Computed values

With r2SCAN, we obtain for orthorhombic Hf₆Zn₅Al (Immm) a unit cell volume (Z = 2) of 427.7 Å³. With LDA, we obtain for monoclinic aluminum phosphide (C2/m) a conventional cell volume of 164.2 Å³ and a number of atoms in the cell of 8. With r2SCAN, we obtain for FeB-type hafnium monosilicide a unit cell volume (8 atoms) of 135.4 Å³. Calculations on orthorhombic Ba₃Ag₄Sn₄ (Immm) with r²SCAN+rVV10 yield a volume of the unit cell of 648.1 Å³ and a number of formula units Z of 2. Calculations on tetragonal ZrAl (P4/mmm) with PBEsol yield a unit cell volume of 37.60 Å³, a number of formula units Z of 1 and a volume per atom of 18.80 Å³. Calculations on hexagonal Ti₃Co (P6₃/mmc) with r2SCAN yield a cell volume of 118.8 Å³ and a number of formula units Z of 2. With r2SCAN, we obtain for tetragonal vanadium arsenide (I4₁md) a conventional cell volume of 119.8 Å³ and a number of atoms in the cell of 8. Calculations on rhombohedral ordered ZnS₀.₅Te₀.₅ (R3m) with PBEsol yield a unit-cell volume (hexagonal axes, 12 atoms) of 281.6 Å³. Calculations on trigonal MgCd₅S₂Te₄ (P3m1) with PET-MAD-S 1.6 (machine-learned potential) yield a volume of the unit cell (12 atoms) of 376.4 Å³ and a volume per atom of 31.37 Å³. Calculations on rock salt scandium arsenide with PET-OMAD-S (machine-learned potential) yield a cell volume V of 158.5 Å³ and a number of formula units Z of 4. With r2SCAN, we obtain for orthorhombic ThTaN₃ (Pnma) a volume of the unit cell of 262.0 Å³, a number of formula units Z of 4 and a volume per atom of 13.10 Å³. With Stillinger-Weber (force field), we obtain for tetragonal ordered ZnS₀.₄Se₀.₂Te₀.₄ (I4̄m2) a unit-cell volume (20 atoms) of 479.9 Å³.